DFT results

When As1 O4 Tl3 (P63) is calculated with r²SCAN, the atomic volume is 22 Å3/atom. We ran r²SCAN shifted to the HSE06 gap on Al1 Cs4 Ga5 (C2) and found that its calculated onset energy in excess of the band gap E_g is 0.26 eV, its linear absorption coefficient (direct transitions, 589 nm) is 33 per μm and its photovoltaic efficiency limit of a 0.5 μm film from direct optical transitions is 14.1 %. We ran r²SCAN+rVV10 on Np2 Rb3 Se6 Y1 (C2/m) and found that its m_h at 11° to [100] is 0.62 mₑ, its hole effective mass at 11° from the c* axis is 3.5 mₑ and its b-axis hole effective mass is 4.2 mₑ. When Al4 Ra1 (I4/mmm) is calculated with r²SCAN, the ρλ along the worst axis is 75.7 ×10⁻¹⁶ Ω m². We ran r²SCAN on MgZn7Se8 (F-43m) and found that its E_f is -0.9 eV/atom. When spinel ZnFe2O4 (Fd-3m) (600 K) is calculated with r²SCAN+U, the cutoff frequency for 50% of the phonon heat transport in 100 nm grains is 89 cm-1 and the cutoff frequency for 90% of the phonon heat transport in 100 nm grains is 238 cm-1. We ran r²SCAN+rVV10 on Fr2SiTe4 (C2/m) and found that its mean atoms-in-molecules (AIM) charge on Fr is 0.79 e, its mean atoms-in-molecules (AIM) charge on Si is 1.00 e and its mean atoms-in-molecules (AIM) charge on Te is -0.64 e. When Ni on the Mn site in orthorhombic MnAl6 (1 in every 4 substituted) is calculated with r²SCAN (remark: doubtful: the average over energy may be far from the value at the Fermi level itself, and can even change the other way), the density of states N(E) averaged over approximately E_F ± 0.4 eV is 0.298 states/eV per atom. When famatinite-type Cu3AsSe4 is calculated with r²SCAN, the bulk modulus divided by modulus of rigidity is 2.60, the longitudinal sound velocity is 4.29 km/s, the transverse wave speed c_T is 2.16 km/s, the mean sound speed is 2.42 km/s, the Debye temperature T_D is 260 K and the amorphous limit of the lattice thermal conductivity is 0.62 W/(m·K). Experiment gives it a longitudinal speed of sound of 3.5 km/s (298 K, ultrasound), a transverse speed of sound of 2.1 km/s (298 K, ultrasound) and a Debye temperature of 169 K (300 K). We ran r²SCAN+U on RbW2MoO8 (P-3m1) and found that its energy above the convex hull is 19 meV/atom and its volumetric mass density is 5.06 g/cm3. We ran r²SCAN on Bi2 Ca1 O6 Pd1 (R3) and found that its elastic shear modulus is 21.8 GPa, its tensile modulus is 60.8 GPa, its Poisson's ratio is 0.40, its volumetric mass density is 7.81 g/cm3, its bulk modulus under hydrostatic loading is 93.2 GPa and its universal anisotropy factor A_U is 8.9. We ran r²SCAN on In3 Mg3 Pd1 Rh2 (P-62m) and found that its elastic constant C11 is 167 GPa, its elastic constant C12 is 87.7 GPa, its elastic constant C13 is 74.0 GPa, its elastic constant C33 is 128 GPa and its elastic constant C44 is 42.9 GPa. When Cd1 Hg3 S5 Zn1 (R3m) is calculated with r²SCAN (remark: without LO-TO splitting), the highest Γ-point phonon frequency is 322 cm-1. When C1 Cu2 (Fm-3m) is calculated with PET-OMat-S (machine-learned potential), the E_f is 0.9 eV/atom. We ran r²SCAN+rVV10 on Bi1 Ca1 Zr1 (I4/mmm) and found that its calcium electric field gradient (V_zz) is -1.29 ×10²¹ V/m², its asymmetry parameter η of the Ca EFG tensor is 0.00, its abs(C_Q) for Ca is 1.28 MHz, its highest pure quadrupole resonance frequency of calcium is 0.274 MHz, its zirconium electric field gradient (V_zz) is -4.91 ×10²¹ V/m² and its asymmetry parameter η of the Zr EFG tensor is 0.82. When Bi1 O4 Ta1 (Pbcn) is calculated with r²SCAN+rVV10, the net magnetization is 0.0 μB/atom. When Cl on the Se site in Sc1 Se2 Y1 (R-3m) (1 in every 14 substituted) is calculated with HSE, the density of states N(E) averaged over approximately E_F ± 0.4 eV is 0.456 states/eV per atom. When Li3 Zn1 (Pm-3m) is calculated with GGA-PBEsol, the lowest zone-centre optic mode frequency (negative when imaginary) is 183.8 cm-1. We ran r²SCAN+D3(BJ) on S5 Se1 Ta1 V2 (P3m1) (remark: doubtful) and found that its Hill-averaged shear modulus G_H is 31.76 GPa, its Young's modulus E in the Hill approximation is 78.63 GPa, its elastic stiffness coefficient c11 is 181.9 GPa, its elastic stiffness coefficient c12 is 54.29 GPa, its elastic stiffness coefficient c13 is 10.09 GPa and its elastic stiffness coefficient c33 is 47.27 GPa. We ran r²SCAN on La1 Sc1 Se2 (R-3m) and found that its density of states at the Fermi level is 0.56 per eV per atom. When VRuAs (P-62m) is calculated with r²SCAN + SOC, the anisotropy constant K is 0.28 MJ/m³ and the magnetocrystalline anisotropy energy is 0.077 meV per magnetic atom. We ran r²SCAN on Al8 Cu1 (I4/mmm) (remark: metallic, and in good metals electrons carry most of the heat) and found that its bulk modulus divided by modulus of rigidity is 1.98, its longitudinal sound velocity is 7.04 km/s, its transverse wave speed c_T is 3.87 km/s, its mean sound speed is 4.31 km/s, its Debye temperature T_D is 516 K and its amorphous limit of the lattice thermal conductivity is 1.3 W/(m·K). When CsCl-type IrAl is calculated with r²SCAN, the temperature coefficient of resistivity at 300 K is 0.39 % per K, the electrical resistivity at 77 K is 0.47 uOhm cm, the resistivity of a 8 nm nanowire along the most favorable of the three axes at 300 K is 42 uOhm cm, the current-weighted electron mean free path at 300 K is 120 nm, the Drude relaxation time at 300 K is 79 fs and the κ_e (Wiedemann–Franz, 300 K) is 230 W/(m·K). We ran r²SCAN on an Al–Mg defect pair (Al_Si–Mg_Si) in alpha-quartz SiO2 (P3221) (remark: the host may rearrange around Al_Si–Mg_Si(+1); the host may rearrange around Mg_Si(+1); a lower state of Mg_Si(+1) may be missing) and found that its binding energy of the complex for (Al_Si-Mg_Si)^{+1} formed from Al_Si^{0} + Mg_Si^{+1} (positive = bound) is 1.36 eV.